Formula  Symmetry  Functional  Remark  Result
Al2LuO6Y  No. 164  r2SCAN  -  conventional cell volume (Z = 1) 115.4 Å³; volume per atom 11.54 Å³
NbV  No. 65  WC  -  conventional cell volume (4 atoms) 61.58 Å³
CoIn5La  No. 123  r2SCAN  -  conventional cell volume 164.0 Å³; number of atoms in the cell 7; volume per atom 23.43 Å³
O6RuSr2Ti  No. 87  PBEsol  -  conventional cell volume (Z = 2) 236.1 Å³
MoN2Zr2  No. 139  PBEsol  -  conventional cell volume (30 atoms) 377.7 Å³; volume per atom 12.59 Å³
TiTa2Mo6  P-31m  LDA  -  conventional cell volume (Z = 1) 138.7 Å³; volume per atom 15.41 Å³
NiAs-type MnN  P63/mmc  PBE  not the ground state  conventional cell volume (Z = 2) 33.64 Å³
IrKS2  No. 166  PBEsol  -  conventional cell volume (hexagonal axes, 12 atoms) 233.6 Å³
C3Mo2Ta2  No. 129  r2SCAN  -  conventional cell volume 162.8 Å³; number of atoms in the cell 14
Pt10NiPd  C2/m  PBEsol  -  conventional cell volume (24 atoms) 355.3 Å³
Ag3CaY  No. 63  r2SCAN  -  conventional cell volume (Z = 4) 478.2 Å³
NRu2  No. 141  PBEsol  -  conventional cell volume (Z = 4) 132.8 Å³
Sc3CoPt2  P4/mmm  LDA  -  conventional cell volume (Z = 1) 95.55 Å³
Nb2Pd9Y  No. 123  r2SCAN  -  conventional cell volume 190.9 Å³; number of formula units Z 1
HfO6Pb2Sn  No. 99  PBEsol  -  conventional cell volume (10 atoms) 138.8 Å³; volume per atom 13.88 Å³
F6MgU  No. 148  r2SCAN+rVV10  -  conventional cell volume (hexagonal axes) 343.0 Å³; number of formula units Z 3
C15H14N2O4  No. 15  r2SCAN+rVV10  -  conventional cell volume 1270 Å³; number of atoms in the cell 140
GeS  P63mc  r2SCAN+rVV10  -  conventional cell volume (4 atoms) 93.84 Å³
GeLa2Pd2  No. 15  r2SCAN  -  conventional cell volume 452.6 Å³; number of formula units Z 4
CdCu4HgSe8Si2  No. 6  PBE  -  conventional cell volume 381.0 Å³; number of atoms in the cell 16
KLiS  No. 194  r2SCAN+D3(BJ)-ATM  -  conventional cell volume 133.3 Å³; number of atoms in the cell 6
Hf2TaNbN4  Pmm2  PBEsol  -  conventional cell volume 87.22 Å³; number of atoms in the cell 8
Ag8Al7Mg16SbTe32  No. 121  HSEsol  -  conventional cell volume (Z = 2) 4072 Å³
hexagonal Sb2Te  P-3m1  r2SCAN+D3(BJ)  -  conventional cell volume (9 atoms) 285.7 Å³
BaC2Hf8N8  No. 10  r2SCAN  -  conventional cell volume (19 atoms) 262.2 Å³
MoW3Si4Ge4  Immm  r2SCAN  -  conventional cell volume 341.9 Å³; number of atoms in the cell 24; volume per atom 14.25 Å³
Al2CoW  No. 123  PBEsol  -  conventional cell volume 52.65 Å³; number of formula units Z 1
Al3Sc2Zn  No. 166  r2SCAN  -  conventional cell volume (hexagonal axes, Z = 3) 316.2 Å³; volume per atom 17.57 Å³
LaCuS2  Pmma  PBEsol  -  conventional cell volume (8 atoms) 190.6 Å³
CdNaSb  No. 62  r2SCAN+rVV10  -  conventional cell volume 316.9 Å³; number of atoms in the cell 12
Mn4ZnAl11  P4mm  PBE  -  conventional cell volume 226.4 Å³; number of atoms in the cell 16
AgCoInSe3  No. 8  HSE06  not the ground state  conventional cell volume (Z = 2) 315.1 Å³